compound  symmetry  case  functional  γ<sub>el</sub> [mJ/(mol K²)]
MoTaGe2Si2  Amm2, no. 38  -  PBEsol+DMFT  4.110
Ga<sub>2</sub>V  #180  -  PBEsol+DMFT  10.476
CrNb<sub>4</sub>N<sub>5</sub>  #87  (100) slab, slab thickness = 13.7 Å  PBEsol+DMFT  23.76
VSeTe  #164  in the MoSeTe lattice  PBEsol+DMFT  18.369
SnVS<sub>4</sub>  #14  -  PBEsol+DMFT  30.684
In<sub>4</sub>AuNi  #123  -  PBEsol+DMFT  5.520
VZr<sub>2</sub>N<sub>3</sub>  #38  in the Nb<sub>2</sub>VN<sub>3</sub> lattice  PBEsol+DMFT  8.604
Pt<sub>3</sub>Ru<sub>2</sub>  #166  -  PBEsol+DMFT  13.450